Calculated properties

With r2SCAN meta-GGA, we obtain for orthorhombic CaPdZn2Si (Imm2) a convex hull distance ΔE_hull of 60 meV/atom, a cohesive energy of the solid of 3.26 eV/atom, an electronic DOS g(EF) of 0.46 per eV per atom, a bare Sommerfeld coefficient of 5.40 mJ/(mol K²) and a ρ_calc of 5.64 g/cm^3.
With r2SCAN+rVV10, we obtain for orthorhombic CsRhUS3 (Cmcm) a convex hull distance ΔE_hull of 14 meV/atom, a cohesive energy of the solid of 5.05 eV/atom, an electronic DOS g(EF) of 0.37 per eV per atom, a bare Sommerfeld coefficient of 5.16 mJ/(mol K²), a ρ_calc of 6.37 g/cm^3 and a formation energy with SOC of -1.420 eV/atom.
Calculations on cubic AgZnMn4Se8 (F-43m) with r2SCAN meta-GGA yield a convex hull distance ΔE_hull of 16 meV/atom, a cohesive energy of the solid of 3.36 eV/atom, an electronic DOS g(EF) of 0.31 per eV per atom, a bare Sommerfeld coefficient of 10.1 mJ/(mol K²) and a ρ_calc of 5.55 g/cm^3.
Calculations on orthorhombic Y4CSe3 (Cmmm) with r2SCAN meta-GGA yield a convex hull distance ΔE_hull of 12 meV/atom, a cohesive energy of the solid of 5.70 eV/atom, an electronic DOS g(EF) of 0.29 per eV per atom, a bare Sommerfeld coefficient of 5.44 mJ/(mol K²) and a ρ_calc of 5.65 g/cm^3.
Calculations on CrFePt6 (P4/mmm) with r2SCAN meta-GGA yield a convex hull distance ΔE_hull of 0.0 meV/atom, a cohesive energy of the solid of 5.60 eV/atom, an electronic DOS g(EF) of 1.07 per eV per atom, a bare Sommerfeld coefficient of 20.24 mJ/(mol K²), a ρ_calc of 17.98 g/cm^3 and a formation energy with SOC of -0.301 eV/atom.
With r2SCAN meta-GGA, we obtain for K2CrVN4 (I-4) a convex hull distance ΔE_hull of 21 meV/atom, a cohesive energy of the solid of 4.36 eV/atom, an electronic DOS g(EF) of 0.21 per eV per atom, a bare Sommerfeld coefficient of 3.92 mJ/(mol K²) and a ρ_calc of 3.12 g/cm^3.
Calculations on cubic VMn2Ir (Fm-3m) with r2SCAN meta-GGA yield a convex hull distance ΔE_hull of 0.0 meV/atom, a cohesive energy of the solid of 5.00 eV/atom, an electronic DOS g(EF) of 0.52 per eV per atom, a bare Sommerfeld coefficient of 4.88 mJ/(mol K²), a ρ_calc of 10.65 g/cm^3 and a formation energy with SOC of -0.435 eV/atom.
Calculations on Ti9S2 (I41/amd) with r2SCAN meta-GGA yield a convex hull distance ΔE_hull of 21 meV/atom, a cohesive energy of the solid of 5.02 eV/atom, an electronic DOS g(EF) of 0.78 per eV per atom, a bare Sommerfeld coefficient of 20.1 mJ/(mol K²) and a ρ_calc of 4.64 g/cm^3.